Simulation summary

Formula & Symmetry & Case & Functional & Result \\
\hline
Au1 Ru1 Sc2 & P4/mmm & - & r²SCAN & permittivity at 633 nm (ε1) -2.6; permittivity at 633 nm (ε2) 11 \\
Sr3CaTi4O12 & P4/mmm & - & HSE06 & calculated band gap 3.4 eV \\
Co2GaB & Cmcm & - & r²SCAN & energy of formation -0.1 eV per atom \\
Ir4 Nb1 Rh1 & Cmmm & - & r²SCAN & states at Fermi level with spin-orbit coupling 0.60 per eV per atom; cohesive energy with spin-orbit coupling 6.60 eV/atom \\
Al1 B1 Ga2 P4 & Amm2 & -4.5% [010] uniaxial strain & MACE-MPA-0 (machine-learned potential) & volume 18 Å³ per atom \\
Ga3 Sc2 Si2 & C2/m & - & r²SCAN & states at the Fermi level 0.27 per eV per atom \\
Ta₂C(0001)/WSi₂(001) interface & - & - & r2SCAN+rVV10 & work of separation 4.96 J/m²; shortest distance across 2.40 Å; contact potential 0.43 eV \\
Cd2 Cs1 K1 Sb2 & P-3m1 & (11-20) facet, t_film = 9.6 Å & r²SCAN & mean distance to the nearest neighbour 3.018 Å; distance between the film's outermost nuclei 7.948 Å; shortest distance between two atoms 2.658 Å \\